Computed values

At the hybrid DFT (HSE06) level, ordered Cs0.5Rb0.5Sr0.5Ca0.5As (Pmm2, orthorhombic) (remark: doubtful: it includes the strain energy of another functional's geometry) shows an E_mix (ref. Rb2SrCaAs2 and Cs2SrCaAs2, both P-4m2) of 2.741 meV/atom.